First-principles data

crystal & symmetry & theory & energy relative to the R-3m order [meV/atom] \\
\hline
ScSrS$_2$ & P4/mmm & PET-OMat-S (machine-learned potential) & 150.5 \\